Simulation summary

Calculations on V3Se2S2 (C2/m, monoclinic) with DFT (r2SCAN) yield an energy above hull of 0.0 meV/atom, a cohesive energy of 4.75 eV/atom, a states at Fermi level of 0.06 per eV per atom, an unenhanced Sommerfeld coefficient of 0.98 mJ/(mol K²) and a density of 4.89 g/cm³.